First-principles data

compound  space group  functional  remark  energy of H2's fragments side by side in r2SCAN [eV]
orthorhombic Ca5Ga2N4 (100)  Cmce, orthorhombic  DFT-r2SCAN  on (100), nearest to Ca and Ga  -1.45